r2SCAN+rVV10 with HSE06 band edges run on Fm-3m LaN(100)/Pnma YScO3(100) finished: valence-band offset (LaN minus YScO3) = 2.91 eV, conduction-band offset (LaN minus YScO3) = -2.75 eV
r2SCAN+rVV10 with HSE06 band edges run on Fm-3m ScN(100)/Ia-3 Lu2O3(100) finished: valence-band offset (ScN minus Lu2O3) = 2.22 eV, conduction-band offset (ScN minus Lu2O3) = -2.58 eV
r2SCAN+rVV10 with HSE06 band edges run on F-43m SiGe(110) on Fd-3m Si(100), fit 4 finished: valence-band offset (SiGe minus Si) = 0.0458 eV, conduction-band offset (SiGe minus Si) = -0.0617 eV; vs experimental value: the interface of Si with Si0.5Ge0.5: valence band offset 240 meV (Si0.5Ge0.5's edge is the higher, film, strained, on Si0.75Ge0.25 buffer, error 60 meV, in situ x-ray photoemission), conduction band offset 185 meV (Si0.5Ge0.5's edge is the higher, film, 298 K, strain-symmetrized superlattice, I-V transport)
r2SCAN+rVV10 with HSE06 band edges run on Fd-3m ZnAl2O4(111) on R-3 La4Ti3O12(0001) finished: valence-band offset (ZnAl2O4 minus La4Ti3O12) = 0.265 eV, conduction-band offset (ZnAl2O4 minus La4Ti3O12) = 1.81 eV
r2SCAN+rVV10 with HSE06 band edges run on Fm-3m KCl(100) on I-4 BAsO4(100) finished: valence-band offset (KCl minus BAsO4) = 3.96 eV, conduction-band offset (KCl minus BAsO4) = 3.81 eV
r2SCAN+rVV10 with HSE06 band edges run on P42/m PdS(110)/Pm-3m SrTiO3(110) finished: valence-band offset (PdS minus SrTiO3) = 2.20 eV, conduction-band offset (PdS minus SrTiO3) = -0.250 eV
r2SCAN+rVV10 with dielectric-dependent hybrid r2SCAN band edges run on F-43m CdTe(110)/P-4m2 CdZnTe2(100) [zincblende (110)], lattice match 3 (remark: this method missed its lab check) finished: valence-band offset (CdTe minus CdZnTe2) = -0.17 eV, conduction-band offset (CdTe minus CdZnTe2) = -0.37 eV
r2SCAN+rVV10 with HSE06 band edges run on Ia-3 Lu2O3(110)/F-43m ZnTe(110) finished: valence-band offset (Lu2O3 minus ZnTe) = -2.41 eV, conduction-band offset (Lu2O3 minus ZnTe) = 1.27 eV
r2SCAN+rVV10 with HSE06 band edges run on I-42d SiO2(100) on R-3c Al2O3(01-12), fit 2 finished: valence-band offset (SiO2 minus Al2O3) = -0.849 eV, conduction-band offset (SiO2 minus Al2O3) = -1.22 eV
r2SCAN+rVV10 with HSE06 band edges run on Fm-3m NaF(100)/P63/mmc MoSe2(0001) finished: valence-band offset (NaF minus MoSe2) = -3.22 eV, conduction-band offset (NaF minus MoSe2) = 4.21 eV
r2SCAN+rVV10 with HSE06 band edges run on Aem2 Bi2TeO5(100)/F-43m ZnSe(110) finished: valence-band offset (Bi2TeO5 minus ZnSe) = -0.97 eV, conduction-band offset (Bi2TeO5 minus ZnSe) = -0.22 eV
r2SCAN+rVV10 with HSE06 band edges run on P63/mmc GaS(0001)/P63/mmc BN(0001) finished: valence-band offset (GaS minus BN) = 0.642 eV, conduction-band offset (GaS minus BN) = -2.60 eV
r2SCAN+rVV10 with HSE06 band edges run on C2/m Al2O3(100)/Pa-3 RuS2(100) finished: valence-band offset (Al2O3 minus RuS2) = -1.58 eV, conduction-band offset (Al2O3 minus RuS2) = 3.31 eV
r2SCAN+rVV10 with HSE06 band edges run on I-42m Zr3GeO8(001)/Pbca HfO2(001) finished: valence-band offset (Zr3GeO8 minus HfO2) = -0.0557 eV, conduction-band offset (Zr3GeO8 minus HfO2) = -0.350 eV
r2SCAN+rVV10 with HSE06 band edges run on P63mc CdBr2(0001) [4H polytype]/Fm-3m HfO2(111) finished: valence-band offset (CdBr2 minus HfO2) = -0.126 eV, conduction-band offset (CdBr2 minus HfO2) = -1.67 eV
r2SCAN+rVV10 with HSE06 band edges run on Pn-3m Ag2O(100)/I-42d SiO2(001) finished: valence-band offset (Ag2O minus SiO2) = 3.27 eV, conduction-band offset (Ag2O minus SiO2) = -3.53 eV
r2SCAN+rVV10 with HSE06 band edges run on F-43m InSb(110)/Fddd Sc2S3(001) finished: valence-band offset (InSb minus Sc2S3) = 1.38 eV, conduction-band offset (InSb minus Sc2S3) = -0.467 eV
r2SCAN+rVV10 with HSE06 band edges run on Pm-3m KMgF3(100)/Pnma CaSnO3(010) finished: valence-band offset (KMgF3 minus CaSnO3) = -3.14 eV, conduction-band offset (KMgF3 minus CaSnO3) = 2.45 eV
r2SCAN+rVV10 with HSE06 band edges run on Fd-3m CoAl2O4(110) on P-4m2 InGaSb2(100) [zincblende (110)] finished: valence-band offset (CoAl2O4 minus InGaSb2) = -2.64 eV, conduction-band offset (CoAl2O4 minus InGaSb2) = 2.34 eV
r2SCAN+rVV10 with HSE06 band edges run on F-43m ZnSe(100)/Cmcm BaZnOS(010) finished: valence-band offset (ZnSe minus BaZnOS) = 1.25 eV, conduction-band offset (ZnSe minus BaZnOS) = 0.212 eV
r2SCAN+rVV10 with HSE06 band edges run on I4/mmm Bi2O2Se(101) on P-3m1 SrMg2As2(0001), fit 2 finished: valence-band offset (Bi2O2Se minus SrMg2As2) = -0.771 eV, conduction-band offset (Bi2O2Se minus SrMg2As2) = -1.68 eV
r2SCAN+rVV10 with HSE06 band edges run on I-4 ZnIn2Se4(100)/R3m BaTiO3(11-20) finished: valence-band offset (ZnIn2Se4 minus BaTiO3) = 1.72 eV, conduction-band offset (ZnIn2Se4 minus BaTiO3) = -0.13 eV
r2SCAN+rVV10 with HSE06 band edges run on Pmc21 AlGaN2(010) [wurtzite (10-10)]/P2/c NiWO4(010) finished: valence-band offset (AlGaN2 minus NiWO4) = 1.29 eV, conduction-band offset (AlGaN2 minus NiWO4) = 1.79 eV
r2SCAN+rVV10 with HSE06 band edges run on R-3m Al4C3(0001)/P63mc GaN(11-20) finished: valence-band offset (Al4C3 minus GaN) = 1.24 eV, conduction-band offset (Al4C3 minus GaN) = 0.19 eV
r2SCAN+rVV10 with HSE06 band edges run on Pm-3m TlCl(110)/P42/m PdS(110) finished: valence-band offset (TlCl minus PdS) = 0.28 eV, conduction-band offset (TlCl minus PdS) = 1.66 eV
r2SCAN+rVV10 with HSE06 band edges run on P63/mmc Na3As(0001)/P63/mmc MoSe2(0001) finished: valence-band offset (Na3As minus MoSe2) = 0.899 eV, conduction-band offset (Na3As minus MoSe2) = 0.214 eV
r2SCAN+rVV10 with HSE06 band edges run on F-43m BeTe(110)/P63/mmc MoSe2(0001), lattice match 2 finished: valence-band offset (BeTe minus MoSe2) = -0.177 eV, conduction-band offset (BeTe minus MoSe2) = 0.806 eV
r2SCAN+rVV10 with HSE06 band edges run on P21/m ZrS3(001)/P21/c Mg3P2O8(011) finished: valence-band offset (ZrS3 minus Mg3P2O8) = 1.97 eV, conduction-band offset (ZrS3 minus Mg3P2O8) = -3.31 eV
r2SCAN+rVV10 run on I-42d AgInS2(110)/I-42d AgGaSe2(110), lattice match 3 (remark: this method missed its lab check) finished: valence-band offset (AgInS2 minus AgGaSe2) = -0.36 eV, conduction-band offset (AgInS2 minus AgGaSe2) = -0.39 eV
r2SCAN+rVV10 with HSE06 band edges run on Fm-3m MgO(100) on Fm-3m Ar(100) finished: valence-band offset (MgO minus Ar) = 5.01 eV, conduction-band offset (MgO minus Ar) = 1.29 eV
r2SCAN+rVV10 with HSE06 band edges run on P-1 Mg2V2O7(001) on Fm-3m PbS(110) finished: valence-band offset (Mg2V2O7 minus PbS) = -3.58 eV
r2SCAN+rVV10 with HSE06 band edges run on P-43m Cu3NbS4(100)/Pm-3m SrTiO3(100) finished: valence-band offset (Cu3NbS4 minus SrTiO3) = -0.13 eV, conduction-band offset (Cu3NbS4 minus SrTiO3) = -0.89 eV